RbSr<sub>3</sub>AsSe<sub>2</sub> (P4/mmm); r2SCAN meta-GGA; conventional cell volume 259.9 Å³; number of atoms in the cell 7
Ga<sub>2</sub>IrO<sub>6</sub> (P312); r2SCAN meta-GGA; cell volume (9 atoms) 91.26 Å³
Y<sub>3</sub>ZnGa<sub>2</sub> (P4/mmm); r2SCAN meta-GGA; cell volume V (Z = 1) 135.8 Å³
TiGeO4 (Cmmm); DFT (PBE); volume of the conventional unit cell (12 atoms) 123.0 Å³
CsOsF<sub>6</sub> (R-3m); HSE12s; conventional cell volume (hexagonal axes, Z = 3) 467.8 Å³
BaPdAsO6 (P312); SevenNet-0 (machine-learned potential); volume of the conventional unit cell 135.9 Å³; number of formula units Z 1
CoPd<sub>2</sub>Ni<sub>4</sub> (R3m); SevenNet-l3i5 (machine-learned potential); unit cell volume (hexagonal axes, 21 atoms) 257.7 Å³
Cs<sub>2</sub>RbTlCl<sub>4</sub> (I4/mmm); DFT-LDA; cell volume V (16 atoms) 556.3 Å³
Ni4Pt2GaTe2 (I4mm); r2SCAN meta-GGA; volume of the conventional unit cell 284.6 Å³; number of formula units Z 2
V<sub>4</sub>Ni<sub>2</sub>O<sub>9</sub>F<sub>3</sub> (Amm2); PBE+U; unit-cell volume (Z = 2) 394.2 Å³
Bi2GaAlSb4 (I-42m); r2SCAN meta-GGA; volume of the conventional unit cell 575.2 Å³; number of formula units Z 2
CaPd<sub>7</sub>Se<sub>16</sub>O<sub>40</sub> (P-1); HSE06+D3; conventional cell volume (Z = 1) 928.0 Å³
KAgSeF6 (P312); r2SCAN meta-GGA; cell volume 160.1 Å³; number of formula units Z 1
CdSnZn<sub>2</sub>Te<sub>4</sub> (I-4); DFT-LDA; cell volume 507.4 Å³; number of atoms in the cell 16
Sc<sub>4</sub>Ag<sub>3</sub>Al (P4/mmm); r2SCAN meta-GGA; volume of the unit cell (Z = 1) 158.4 Å³
In2CaSrBa2Sb2O12 (P1); HSE06 hybrid DFT; conventional cell volume (20 atoms) 272.2 Å³; volume per atom 13.61 Å³
CsPCl6 (F-43m); SCAN; cell volume V 1043 Å³; number of formula units Z 4
Tc2MnPd3 (P-62m); r2SCAN meta-GGA; cell volume 86.52 Å³; number of atoms in the cell 6
Ba<sub>3</sub>SrTa<sub>2</sub>O<sub>9</sub> (P-3m1); SevenNet-l3i5 (machine-learned potential); unit cell volume 241.7 Å³; number of formula units Z 1; volume per atom 16.11 Å³
CaYAgTe<sub>3</sub> (Cmcm); r2SCAN+rVV10; unit cell volume 702.0 Å³; number of formula units Z 4
Ge<sub>7</sub>Si<sub>2</sub>C (R3m); PET-OMat-S (machine-learned potential); conventional cell volume (hexagonal axes) 618.1 Å³; number of formula units Z 3
Sr2RuH4 (I4/mmm); r2SCANh; unit cell volume (14 atoms) 209.2 Å³; volume per atom 14.94 Å³
Ca<sub>7</sub>MgSi<sub>4</sub> (P-43m); r2SCAN meta-GGA; volume of the unit cell 353.6 Å³; number of atoms in the cell 12
TaAg<sub>2</sub>In (P4mm); MS1; volume of the unit cell 71.85 Å³; number of formula units Z 1
NiPdO<sub>4</sub> (P2/c); r2SCAN+rVV10; volume of the conventional unit cell (12 atoms) 126.6 Å³; volume per atom 10.55 Å³
ZnSnP<sub>2</sub> (P-42c); r2SCAN meta-GGA; unit cell volume (Z = 4) 361.4 Å³
In2SnGeGa2Se6 (Amm2); DFT (PBEsol); unit cell volume 553.2 Å³; number of atoms in the cell 24
FeB-type YCu; DFT (PBEsol); unit cell volume (8 atoms) 165.8 Å³
CaCuAl (P-62m); mBEEF; volume of the unit cell 182.0 Å³; number of formula units Z 3
Ni<sub>2</sub>Fe<sub>3</sub>Sn(PO<sub>4</sub>)<sub>6</sub> (R3); r2SCAN meta-GGA; volume of the conventional unit cell (hexagonal axes) 1295 Å³; number of formula units Z 3; volume per atom 11.99 Å³
Na2Ti2Sb2O (I4/mmm); DFT (PBE); cell volume 290.2 Å³; number of atoms in the cell 14
Ti<sub>2</sub>Pd<sub>2</sub>In (P4<sub>2</sub>/mnm); r2SCAN meta-GGA; unit cell volume 338.8 Å³; number of atoms in the cell 20